DFT results

formula  symmetry  method  remark  result
LiAlSe2  I-42d  r2SCAN  -  bulk elastic modulus 41 GPa
FeSnF6  R-3  r2SCAN  doubtful: the run may have ended in a false, metastable or unconverged electronic or spin state  lowest optical-branch frequency at the BZ center (negative for an imaginary mode) -609.2 cm^-1